Calculated properties

| compound | space group | case | theory | remark | result |
|---|---|---|---|---|---|
| GaCoDy<sub>3</sub>S<sub>7</sub> | P6<sub>3</sub> | - | DFT-r2SCAN | 4f levels left out | convex hull distance ΔE<sub>hull</sub> 26 meV/atom; volumetric mass density 5.72 g/cm³; total magnetization excluding 4f moments 0.00 μB per formula unit |
| MnCuAg<sub>2</sub>O<sub>4</sub> | P2/m | T = 300 K | r²SCAN+U | - | cubic anharmonicity of the forces at classical thermal amplitudes as a percentage of the harmonic term 16; percentage contribution of four-phonon processes to the scattering of heat-carrying phonons 17; 100 × κ<sub>C</sub>/(κ<sub>P</sub> + κ<sub>C</sub>) 2 |
| HfTl<sub>2</sub>Br<sub>5</sub>I | I4mm | - | r²SCAN+rVV10 | - | computed energy gap 2.9 eV |
| ordered ZnTe<sub>0.5</sub>Se<sub>0.5</sub> | P3m1 | T = 300 K | r²SCAN+rVV10 | - | κ<sub>L</sub> 11 W/(m K); k<sub>L</sub> (no isotope scattering) 12 W/(m K); lattice thermal conductivity κ<sub>L</sub> for 100 nm grains 5.8 W/(m K); phonon thermal diffusivity 7.2 mm²/s; C<sub>V</sub> per unit volume 1.57 MJ/(m³ K); heat-capacity-weighted mean anharmonic linewidth relative to frequency (%) 1.0 |
| YLaS<sub>3</sub> | Pnma | - | DFT-r2SCAN | - | static relative permittivity 19 |
| Ca<sub>2</sub>BaSbP | P4mm | T = 300 K | r²SCAN+rVV10 | - | lattice thermal conductivity along the a axis within a single 100 nm grain 2.3 W/(m K); intragrain lattice thermal conductivity along b for a grain size of 100 nm 2.3 W/(m K); κ<sub>L</sub> along c in a single 100 nm grain 0.83 W/(m K) |
| ScAgTe<sub>2</sub> | P-3m1 | p-type carriers | HSE06 with spin–orbit coupling | - | maximum power factor per unit relaxation time (PF/τ) for Seebeck magnitudes ≥ 100 μV/K at 300 K 2.1 ×10¹⁰ W/(m K² s); maximum power factor per unit relaxation time (PF/τ) for Seebeck magnitudes ≥ 100 μV/K at 600 K 5.8 ×10¹⁰ W/(m K² s) |
| Zr<sub>2</sub>HfSiO<sub>8</sub> | I-42m | P = 20 GPa | r²SCAN+D3(BJ)-ATM | - | ε<sub>∞</sub> (isotropic average) 4.511; n<sub>∞</sub> (orientational average) 2.124; birefringence Δn (n<sub>e</sub> − n<sub>o</sub>) -0.063 |
| CrRbSe<sub>2</sub> | R3m | T = 300 K | DFT-r2SCAN | - | median speed of the phonons responsible for heat conduction along the hardest heat-flow direction 1.6 km/s; κ-weighted median phonon lifetime for transport along the least conductive direction 12 ps |
| Tl2CrPaS4 | P2/m | - | DFT-r2SCAN | - | absolute value of the spin moment μ<sub>S</sub> at the Cr site (SOC included) 3.47 Bohr magnetons; absolute value of the spin moment μ<sub>S</sub> at the Pa site (SOC included) 0.62 Bohr magnetons; total spin moment (SOC included) 4.85 μB per formula unit |
| Ir<sub>2</sub>Y<sub>2</sub>Si | C2/c | - | DFT-r2SCAN | - | G 40.2 GPa; elastic modulus 109 GPa; Poisson's ratio ν 0.36; volumetric mass density 9.94 g/cm³; K 130 GPa; A<sub>U</sub> 0.68 |
| InAgS<sub>2</sub> | Pna2<sub>1</sub> | S on the In site, in the growth environment that most promotes this defect | r²SCAN with HSE06 band edges | further charges may be stable | E<sub>f</sub>(q = +1, E<sub>F</sub> = E<sub>VBM</sub>) 1.60 eV; E<sub>f</sub>(q = 0, E<sub>F</sub> = E<sub>VBM</sub>) 2.11 eV; E<sub>f</sub>(q = -1, E<sub>F</sub> = E<sub>VBM</sub>) 3.08 eV |
| AlAs | - | S migration by the vacancy mechanism, zinc-blende, on As's site, paired with a vacancy of As, charge -2 | CCSD(T) embedded in RPA+ | The program warned of gap_may_close; this method missed its lab check | E<sub>mig</sub> for diffusion in three dimensions 2.82 eV |
| Na2CuP2O7 | C2/c | - | DFT-r2SCAN | - | convex hull distance ΔE<sub>hull</sub> 0.0 meV/atom; atomization energy per atom 4.90 eV atom⁻¹; volumetric mass density 3.09 g/cm³ |
| NbHf<sub>2</sub>ZrN<sub>4</sub> | P4/mmm | - | DFT-r2SCAN | - | DOS within ~0.2 eV of E<sub>F</sub> 0.341 states/eV per atom |
| IrPdLaO<sub>6</sub> | P-31c | - | r²SCAN and HSE06 | - | ν of the strongest IR band 499 1/cm; infrared intensity I<sub>IR</sub> of the strongest IR-active phonon 3624 km/mol; ΣI_IR 7487 km/mol; highest polar longitudinal optical phonon frequency 684 1/cm |